Crystal & Symmetry & Case & Theory & Remark & Result \\
\hline
Y3MgCu8 & R3m & - & DFT-r2SCAN & - & real relative permittivity (n² − k²) at 633 nm -7.6; optical dielectric constant (imaginary part, 633 nm) 15 \\
Ba4Sn3O10 & I4/mmm, No. 139 & V_Ba center, Wyckoff position 4e (0, 0, 0.3), at the chemical potential limit most favorable to the defect & r²SCAN with HSE06 band edges & further charges may be stable & formation energy with the Fermi level at midgap 3.01 eV \\
La5Ge2Bi2 & Cmce, No. 64 & - & r²SCAN+rVV10 & - & net magnetization 0.029 T; spin polarisation P(E_F) 34 % \\
Cu7S4 & Pnma & (011) surface & DFT-r2SCAN & - & γ_surf 0.27 J/m2 \\
TaSe & R-3m, No. 166 & - & r²SCAN+D4 & - & atomic volume 21.3 Å^3/atom \\
Mn2AlO6 & - & (10-10) film, about 8 Å thick (on the ordered crystal's own axes) & DFT-r2SCAN & - & vacuum work function 6.43 eV \\
La2Co2Ga2C & C2/m, No. 12 & - & DFT-r2SCAN & - & average Bader volume per La atom 22.4 Å³; average Bader volume per Co atom 15.4 Å³; average Bader volume per Ga atom 21.1 Å³; average Bader volume per C atom 13.3 Å³ \\
Bi4Au2O9 & P-421c & - & DFT-HSE06 & - & net magnetic moment μ 0.00 Bohr magnetons per atom \\
Ca5Rh2Sn & I4/mcm, No. 140 & Sn-119 Mossbauer data & DFT-r2SCAN & - & δ(Sn) relative to CaSnO3 or SnO2 1.89 mm/s; quadrupole splitting ΔE_Q of Sn -0.02 mm/s; electric field gradient V_zz at Sn 0.26 ×10²¹ V/m²; electric field gradient asymmetry η at the tin nucleus 0.00 \\
TaNb3C2N2 & P-6m2, No. 187 & neutral C_i center, 32 atoms per supercell & DFT-r2SCAN & - & DOS within ~0.4 eV of E_F 0.294 states/eV per atom \\
V7Mo3Cr2 & I4/mmm, No. 139 & - & DFT-r2SCAN & - & average Bader volume per V atom 11.5 Å³; average Bader volume per Mo atom 18.5 Å³; average Bader volume per Cr atom 13.8 Å³ \\
CsCl-type PdLi & Pm-3m, No. 221 & - & DFT (LDA) & - & theoretical band-gap energy 0.00 eV \\
YTiSb & P4/nmm, No. 129 & - & DFT-PBEsol & - & lowest optical-branch frequency at the BZ center (negative for an imaginary mode) 90.03 cm⁻¹; phonon contribution to the basal-plane electrical resistivity at 300 K 32.72 μΩ·cm; 300 K lattice-scattering resistivity along c 128.4 μΩ·cm; electron-phonon coupling constant λ 0.302; electron mean free path at 300 K 4.013 nm \\
Tb7RuI12 & R-3, No. 148 & - & r²SCAN+rVV10 & 4f levels left out & theoretical band-gap energy 0.00 eV \\
LaGa3O3 & Pc, No. 7 & - & DFT-r2SCAN & - & atomic volume 14.1 Å^3/atom \\
CaTiSe3 & P63/mmc & - & r²SCAN+rVV10 & - & electronic DOS at the Fermi energy 0.30 per eV per atom \\
AgSbSeO2F6 & P2_1/c, No. 14 & - & DFT-HSE06 & - & theoretical lowest direct bandgap 3.09 eV \\
CeBr3 & P6_3/m, No. 176 & - & DFT-HSE06 & - & maximum absolute site-projected moment within Ce spheres 0.99 μB \\
NaLiCO3 & P1, No. 1 & - & DFT-r2SCAN & - & E_hull 0.0 meV per atom; cohesive energy (E_coh) 5.09 eV per atom; ρ_calc 2.33 g cm⁻³ \\
Cu2Cr3AsS8 & R-3m & neutral As-on-Cr antisite, 28-atom cell, from the pure elements & DFT-PBEsol & - & defect formation enthalpy ΔH_f 1.65 eV \\
amorphous La2O3-SiO2-ZrO2 (molar ratio 41.8:42.6:15.6) & - & - & r²SCAN+rVV10 & a learned potential made the glass & electronic dielectric constant ε_el 3.69; static dielectric constant κ 18.7 \\
Mg2AlTaN4 & Pmn2_1, No. 31 & p-type carriers & r²SCAN + spin-orbit coupling & - & S at carrier concentration 1e+18 cm⁻³ and T = 300 K 634 μV K⁻¹; S at carrier concentration 1e+19 cm⁻³ and T = 300 K 437 μV K⁻¹; S at carrier concentration 1e+20 cm⁻³ and T = 300 K 252 μV K⁻¹; S at carrier concentration 1e+21 cm⁻³ and T = 300 K 129 μV K⁻¹ \\
NaMgAlCl6 & P-31c, No. 163 & - & r²SCAN shifted to the HSE06 gap & - & photon energy hν at the 1 per micron onset of direct absorption 6.60 eV; theoretical blueshift of the absorption onset from the bandgap 0.15 eV; photon energy hν at the 10 per micron onset of direct absorption 6.99 eV; α_dir(589 nm) 0.00 per μm; ideal PCE at 0.5 μm absorber thickness (direct transitions only) 0.0 % \\
Sr2InTaO6 & I4/m, No. 87 & - & r²SCAN + spin-orbit coupling & - & valence-band spin-splitting energy 0.00 meV; VB spin-splitting coefficient α 0.00 eV Å; conduction band spin-splitting energy 0.00 meV; k-linear conduction-band spin-splitting coefficient 0.00 eV Å \\